LaBa2SbO6 in C2/m, no. 12, p-type transport | r²SCAN + SOC (remark: The holes are so heavy that they may hop rather than move in bands, which the calculation assumes) | peak τ-scaled power factor σS²/τ at 300 K 23 ×10¹⁰ W/(m K² s) | peak τ-scaled power factor σS²/τ at 600 K 27 ×10¹⁰ W/(m K² s) | peak τ-scaled power factor σS²/τ at 900 K 31 ×10¹⁰ W/(m K² s)
AgVO2(SeO3) in Pbcm | r²SCAN shifted to the HSE06 gap | theoretical absorption edge offset above Eg 0.06 eV | direct absorption onset at α = 10 μm⁻¹ 2.98 eV | coefficient of direct absorption for 589 nm light 4.0 per μm | photovoltaic efficiency limit of a 0.5 μm film from direct optical transitions 23.9 %
RhAuS2 in C2/c, no. 15, 300 K | r²SCAN | 50% quantile of the κL-weighted phonon frequency distribution 77 cm⁻¹ | 90% quantile of the κL-weighted phonon frequency distribution 176 cm⁻¹
B2AsP in Cmmm | r²SCAN+rVV10 | average volume per atom 13 Å³/atom
Ta2NbB2 in P4/mbm | r²SCAN | interband ε2 averaged over 800–2500 nm 33
AlNaCs2Br6 in Fm-3m, no. 225 | HSE | average volume per atom 33 Å³/atom
Ir5Mn in Amm2, no. 38 | r²SCAN + SOC | orbital moment of Mn for a-axis magnetisation 0.088 μB
Y2B4C in Immm, no. 71 | r²SCAN | PDOS(EF) of yttrium 4d orbitals per eV per atom of Y 0.38 | PDOS(EF) of boron 2p orbitals per eV per atom of B 0.14 | PDOS(EF) of carbon 2p orbitals per eV per atom of C 0.15